We ran r2SCAN on Y6MgRh2 [Immm] and found that its cell volume V is 955.1 Å³, its number of atoms in the cell is 36 and its volume per atom is 26.53 Å³.

When rhombohedral K<sub>2</sub>LiPu<sub>3</sub>O<sub>12</sub> [R-3m] is calculated with r2SCAN, the cell volume V (hexagonal axes, Z = 3) is 890.5 Å³.

We ran HSE06 on Tb3BiO7 [Cmcm] and found that its cell volume V (44 atoms) is 611.6 Å³.

When tetragonal FeNbO<sub>4</sub> (iron orthoniobate) [I-4m2] is calculated with vdW-DF-C09 (remark: not the ground state), the cell volume V is 147.3 Å³ and the number of atoms in the cell is 12.

We ran HSE06 on monoclinic Mo<sub>2</sub>H [C2/m] and found that its cell volume V is 66.23 Å³ and its number of formula units Z is 2.

When triclinic AgPdF<sub>6</sub> [P-1] is calculated with PBE, the cell volume V (8 atoms) is 117.1 Å³ and the volume per atom is 14.64 Å³.

When trigonal Fe<sub>2</sub>CoNi [P3m1] is calculated with PBEsol, the cell volume V is 39.81 Å³ and the number of formula units Z is 1.

When monoclinic K<sub>2</sub>CdSnS<sub>4</sub> [C2] is calculated with PBEsol, the cell volume V is 447.6 Å³ and the number of atoms in the cell is 16.

We ran PBEsol on tetragonal AgCuGa<sub>2</sub>Se<sub>4</sub> [I-4] and found that its cell volume V is 366.2 Å³ and its number of atoms in the cell is 16.

We ran PBE on hexagonal phosphorus(V) oxide [R3c] (remark: it relaxed far from the starting structure) and found that its cell volume V (hexagonal axes, 84 atoms) is 1635 Å³.

When hexagonal IrSb [P6<sub>3</sub>/mmc] is calculated with TM, the cell volume V (4 atoms) is 76.59 Å³.

When tetragonal Ir<sub>2</sub>CuZn [P4mm] is calculated with r2SCAN+rVV10, the cell volume V (Z = 1) is 53.10 Å³.

We ran PET-OMAD-S (machine-learned potential) on cubic ordered K<sub>0.5</sub>Na<sub>0.5</sub> [Pm-3m] and found that its cell volume V (2 atoms) is 104.8 Å³.

When NaBaIr [R-3m] is calculated with r2SCAN, the cell volume V (hexagonal axes, 18 atoms) is 717.1 Å³.

When Fe5O8 [R-3m] is calculated with r2SCAN, the cell volume V (hexagonal axes, Z = 3) is 418.1 Å³ and the volume per atom is 10.72 Å³.

We ran PBE on orthorhombic ordered Ta<sub>0.25</sub>Nb<sub>0.75</sub>Sb [Pmm2] and found that its cell volume V (8 atoms) is 171.6 Å³.